DFT results

We ran r2SCAN+U on YbMnF7 in #4 and found that its E above hull is 0.0 meV atom⁻¹, its mass per unit volume is 5.16 g/cm^3 and its SOC-corrected formation energy is -3.256 eV/atom.
We ran r2SCAN+rVV10 on PdAu2F6 in #2 and found that its E above hull is 50 meV atom⁻¹, its atomisation energy per atom is 3.07 eV/atom, its mass per unit volume is 8.12 g/cm^3 and its SOC-corrected formation energy is -1.149 eV/atom.
We ran r2SCAN+rVV10 on CsCu3TiSe4 in P21/m and found that its E above hull is 0.0 meV atom⁻¹, its atomisation energy per atom is 4.08 eV/atom and its mass per unit volume is 5.29 g/cm^3.
When CaHgCdF6 in P42nm is calculated with r2SCAN, the E above hull is 64 meV atom⁻¹, the atomisation energy per atom is 3.71 eV/atom, the mass per unit volume is 5.41 g/cm^3 and the SOC-corrected formation energy is -2.712 eV/atom.
When CaEr2S4 in #62 is calculated with r2SCAN (remark: 4f levels left out), the E above hull is 0.0 meV atom⁻¹ and the mass per unit volume is 5.16 g/cm^3. In experiments on it, the density is 5.18 g/cm³ (orthorhombic).
We ran r2SCAN on Ca2CdO3 in Immm and found that its E above hull is 0.0 meV atom⁻¹, its atomisation energy per atom is 4.87 eV/atom and its mass per unit volume is 4.94 g/cm^3.
We ran r2SCAN+rVV10 on CsAgDyCl5 in #15 (remark: 4f levels left out) and found that its E above hull is 61 meV atom⁻¹ and its mass per unit volume is 3.88 g/cm^3.
When CrPO4 in #62 is calculated with r2SCAN+U, the E above hull is 13 meV atom⁻¹ and the mass per unit volume is 3.86 g/cm^3.